First-principles data

- La1 Pd4 Rh2 (I4/mmm): MACE-MPA-0 (machine-learned potential) conventional cell volume 246.1 Å³, number of atoms in the cell 14, volume per atom 17.58 Å³